V2OF5 [C2] was studied in DFT-PBEsol, where its magnetic moment equals 3.00 μB per formula unit.
Within DFT-r2SCAN, MoTiTe4 [P4/mmm] (remark: another spin order may be lower) is found to have a net moment per formula unit of 3.05 μB.
SrPH [R3m] was studied in HSE06+D3, where its total magnetic moment per formula unit equals 0.00 μB.
Within r2SCAN+rVV10, VN4Br2 [I4/mmm] is found to have a total spin moment per formula unit of 0.00 μB.
Hf3PbC2 [P63/mmc] was studied in DFT-r2SCAN, where its net moment per formula unit equals 0.00 μB.
NdCrS3 [Pnma] was studied in DFT-r2SCAN (remark: 4f moments left out), where its total magnetic moment equals 0.00 μB per formula unit.
Within DFT-HSE06, RbTbMo2O8 [C2/c] (remark: 4f moments left out) is found to have a net moment per formula unit of 0.00 μB.
NpOs2Si2 [I4/mmm] was studied in DFT-PBEsol, where its net magnetic moment equals 3.20 μB per formula unit.
AgPaSe3 [Cmcm] was studied in r2SCAN+D4, where its total magnetic moment per formula unit equals 0.00 μB.
Within r2SCAN+D4, As4Se2S [R-3m] is found to have a total magnetic moment of 0.00 μB/formula unit.
Within GAM, W3FeS4 [P-1] (remark: another spin order may be lower) is found to have a total magnetic moment per formula unit of 3.88 μB.
Ti2Pd5Cu [I4/mmm] was studied in DFT-r2SCAN (remark: other calculations of this phase find no net moment), where its total magnetic moment per formula unit equals 1.16 μB.